Calculated properties

compound; space group; method; static k value
K2MgTe2; Ibam; PBEsol; 8.4
AgMn(PO4)2; C2/m; r2SCAN+U and HSE06; 10.0
RbKLi2Se2; P4mm; PBEsol; 8.5
GaGeSe; R-3m; r2SCAN and r2SCAN+rVV10; 10.8